DFT results

PBE predicts that LiFe3O5 (No. 4) has a formation energy per atom of -1.4 eV per atom.
r2SCAN+rVV10 predicts that Ag2SbTe3 (No. 164) has a crystal density of 7.52 g/cm3, a decomposition energy (negative if stable) of 29 meV atom⁻¹, an atomization energy per atom of 2.84 eV per atom and an electronic density of states at the Fermi level N(EF) of 0.54 per eV per atom.
r2SCAN+rVV10 gives ThOTe (No. 129) (NM calculation) a modulus of elasticity in shear of 54.5 GPa and an E of 135 GPa.
VASP (PBEsol with hybrid band edges) predicts that SnSe, doped with 10^20.37 cm⁻³ Li, grown at 670 °C with anion share 1 has a log10 of the free hole concentration p in cm⁻³ of 20.35, an acceptor binding energy of 0.00087 eV, a log₁₀(compensating charge density/cm⁻³) of 18.46 and a supersaturation expressed as a chemical potential difference of 0.0835 eV.
r2SCAN predicts that VMoF6 (No. 148) has a maximum magnetic moment on an individual atom of 1.66 μB, a magnetisation μ0M of 0.56 T and a magnetic energy difference ΔE = E_other − EFM (lowest-energy other order) of 5.3 meV per magnetic atom.
PBEsol gives ScInN2 (P4/mmm) (1 + 1 superlattice) a formation energy per atom of -0.9 eV per atom.
r2SCAN predicts that Li4SiS4 (Pnma) has a magnetic moment of 0.0 μB per atom.
the RPA on formation and cohesion (on PBE's orbitals) predicts that Ca2RuH6 (No. 225) has a RPA energy of formation ΔEf of -0.62 eV per atom and an E_coh (RPA) of 3.24 eV per atom.
PET-MAD, harmonic (on a structure that the potential relaxed and DFT didn't) predicts that RhPb7 (No. 148) has a minimum optical mode frequency at Γ from a machine-learning force field (MLFF, imaginary modes negative) of 29 1/cm, a MLIP highest zone-center phonon frequency without the non-analytical correction of 153 1/cm, a lowest phonon frequency at cell-doubling wavevectors from a machine-learning potential (negative if imaginary) of -11 1/cm, a wavenumber of the largest imaginary mode from a machine-learned force field (written as negative, 0 if absent) of -11 1/cm and a MLIP maximum phonon frequency of 153 1/cm.
r2SCAN predicts that Pt2CuAl (No. 59) has a crystal density of 14.47 g/cm3, a decomposition energy (negative if stable) of 38 meV atom⁻¹, an atomization energy per atom of 5.43 eV per atom and an electronic density of states at the Fermi level N(EF) of 0.28 per eV per atom.
LDA gives B3 AlP an aggregate compressional wave velocity VP of 7.960 km s⁻¹, an isotropic aggregate VS of 4.400 km s⁻¹ and an elastic Debye temperature θD of 536.2 K. Experimentally, it has a Debye temperature of 687 K (300 K).
TASK predicts that ScGaN2 (No. 166) has an orientationally averaged effective hole mass (harmonic average) of 0.654 m_e.